{"compound": "rutile GeO2", "space_group": "P4_2/mnm", "system": "external pressure of 8 GPa", "method": "GGA-PBE", "electron band mass [m₀]": 0.23}
{"compound": "GeSi2O6", "space_group": "C2", "system": "uniaxial [001] strain of -2.4%", "method": "PW91", "electron band mass [m₀]": 0.57}
{"compound": "cubic perovskite KMgH3", "system": "uniaxial [111] strain of -1.5%", "method": "GGA-PBEsol", "electron band mass [m₀]": 0.35}
{"compound": "O3-NaRhO2", "method": "mBJ", "electron band mass [m₀]": 1.34}
{"compound": "Hg2WO4", "space_group": "P2/c", "method": "r2SCAN+rVV10", "electron band mass [m₀]": 0.65}
{"compound": "B3 BeS", "system": "uniaxial [111] strain of +1.6%", "method": "GGA-PBEsol", "electron band mass [m₀]": 0.36}
{"compound": "NaNGeO", "space_group": "R3m", "method": "WC", "electron band mass [m₀]": 0.27}
{"compound": "CaAlSiH", "space_group": "P3m1", "system": "-3% biaxial strain in the (0001) plane, other dimensions held", "method": "revPBE+D3(BJ)", "electron band mass [m₀]": 0.37}
{"compound": "fluorite CdF2", "space_group": "Fm-3m", "method": "GGA-PBEsol", "electron band mass [m₀]": 0.37, "expt.": "electron mass 0.4 m_e"}
{"compound": "KH2PO3Te", "space_group": "Cm", "method": "GGA-PBEsol", "electron band mass [m₀]": 0.60}
{"compound": "NaZnF3", "space_group": "Pm-3m", "method": "r²SCAN", "electron band mass [m₀]": 0.48}
{"compound": "GaAs", "system": "(111)-plane biaxial strain: -4.5%, cell clamped out of plane", "method": "GGA-PBE", "electron band mass [m₀]": 0.04, "expt.": "unstrained GaAs (F-43m): electron mass 0.0665 m_e (Gamma valley)"}
{"compound": "KLi2Sb", "space_group": "Fm-3m", "method": "GGA-PBEsol", "electron band mass [m₀]": 0.47}
{"compound": "WMoO6", "space_group": "Pm", "system": "(001)-plane biaxial strain: +2%, cell clamped out of plane", "method": "LDA", "remark": "doubtful", "electron band mass [m₀]": 0.94}
{"compound": "MoSeTe", "space_group": "P6_3mc", "method": "LDA", "electron band mass [m₀]": 0.47}
{"compound": "wurtzite BeO", "space_group": "P63mc", "system": "at 12 GPa", "method": "LDA", "electron band mass [m₀]": 0.72}